Sb2SSeTe in C2/m by rVV10 => unit cell volume 585.6 Å³, number of formula units Z 4
rock-salt NbC in Fm-3m by BEEF-vdW => unit cell volume (8 atoms) 90.22 Å³
Cs2KAg3Sb2 in R-3m by DFT (r2SCAN) => unit cell volume (hexagonal axes) 877.7 Å³, number of atoms in the cell 24
monoclinic Ir6MnNb4Ru in C2/m by PET-OMat-S (machine-learned potential) => unit cell volume 366.6 Å³, number of formula units Z 2
Li2CoCuO4 in I-4m2 by PET-OMat-S (machine-learned potential) => unit cell volume (16 atoms) 138.3 Å³, volume per atom 8.642 Å³
tetragonal Co2Fe5Ni in P4_2/mmc by SevenNet-0 (machine-learned potential) => unit cell volume (16 atoms) 184.4 Å³
NbRu in P4/mmm by PW91 => unit cell volume (Z = 1) 32.29 Å³
bixbyite O3Y2 by vdW-DF3-opt2 => unit cell volume (Z = 16) 1190 Å³